Computed values

[r²SCAN] La2YMg2 (#65): plasma frequency = 3.00 eV, square root of the mean-square Fermi velocity = 3.48 ×10⁵ m/s, ρ_0 × λ = 21.4 ×10⁻¹⁶ Ω m², smallest principal plasma frequency = 2.38 eV, ħω_p (max) = 3.60 eV, ρ × λ (best axis) = 15.2 ×10⁻¹⁶ Ω m²
[r2SCAN+rVV10] Fm-3m CoSi2(111) on Pm-3n V3Si(111): ideal work of separation (W_sep) = 4.94 J m-2, shortest film–substrate distance = 2.38 Å, contact potential difference Φ(CoSi2) − Φ(V3Si) = 1.27 eV
[r2SCAN+rVV10] Cs2IBr (#166): cesium 5p occupation number per atom = 6.0, occupied Cs 5p band centre relative to the VBM = -6.76 eV, iodine 5p occupation number per atom = 5.8, occupied I 5p band centre relative to the VBM = -0.23 eV, bromine 4p occupation number per atom = 5.8, occupied Br 4p band centre relative to the VBM = -0.80 eV
[r2SCAN+rVV10] MnTeBr (#59): ΔE_f = -0.71 eV/atom
[r2SCAN+U+rVV10] C2H14Mn2N2O10P2 (#1): incompressibility = 55 GPa
[rVV10] Li2HOCl (P4mm): lowest zone-center optical phonon frequency (negative if imaginary) = 185.5 cm^-1
[PET-MAD-S 1.6 (machine-learned potential)] MgZnTl2F6 (Fm-3m): lowest zone-center optical phonon frequency (negative if imaginary) = 64.56 cm^-1
[r2SCAN with the RPA's correction] TiPtZn2 (#216), neutral Zn vacancy: RPA-corrected E_f(V_Zn) = 0.58 eV
[r2SCAN shifted to the HSE06 gap] TlBa3IrO6 (#167): n(E ⊥ c) at 589 nm = 2.17, RI at 589 nm (along c) = 2.00
[r²SCAN] BaNb8O14 (#55), at a temperature of 300 K: median mean free path of heat-carrying phonons = 68 nm, median speed of heat-carrying phonons = 3.6 km/s, median relaxation time of heat-carrying phonons = 18 ps
[DD-RSH-CAM] Dion–Jacobson layered perovskite CsBa2Ta3O10, Ta vacancy: transition level ε(5-/4-) measured from the VBM = 2.62 eV, transition level ε(5-/4-) measured down from the CBM = 2.12 eV
[r2SCAN+rVV10] CaBiInBr6 (#163): distance to the convex hull = 57 meV/atom, cohesive energy (E_coh) = 3.09 eV/atom, density ρ = 4.32 g/cm^3, formation energy with SOC = -1.232 eV/atom
[r²SCAN] ScTi2N (#65): ε_2 at 0.5 eV excluding the intraband (Drude) term = 24, ε_2 at 0.75 eV excluding the intraband (Drude) term = 25, ε_2 at 1 eV excluding the intraband (Drude) term = 29, ε_2 at 1.25 eV excluding the intraband (Drude) term = 23, ε_2 at 1.5 eV excluding the intraband (Drude) term = 21, ε_2 at 2 eV excluding the intraband (Drude) term = 18
[HSE] C13H13NOS (#4): calculated smallest direct band-gap energy E_g,dir = 3.94 eV, calculated band gap with SOC = 3.89 eV
[r2SCAN+rVV10] Au4S (#2): ΔE_f = 0.00 eV/atom
[r2SCAN+U] KCaPu2Br8 (#10): calculated bandgap energy = 0.00 eV